Within r2SCAN+rVV10, TaS2(0001) (P63/mmc)/PtIn2(111) (Fm-3m), fit 2 is found to have a work of separation of 1.04 J/m², a shortest distance across of 2.58 Å and a contact potential of 1.84 eV. Within r2SCAN+rVV10, CdSe(111)A (F-43m)/CaZn2As2(0001) (P-3m1) is found to have a work of separation of 0.837 J/m² and a shortest distance across of 2.69 Å. Within r2SCAN+rVV10, NaHF2(01-12) (R-3m)/AlP(110) (F-43m) is found to have a work of separation of 0.79 J/m², a shortest distance across of 1.81 Å and an interface dipole of -2.63 eV. Ba2Nb5O9(001) (P4/mmm)/CsS(101) (Immm) was studied in r2SCAN+rVV10 (remark: this method failed a lab check: work of separation), where its work of separation equals 0.831 J/m².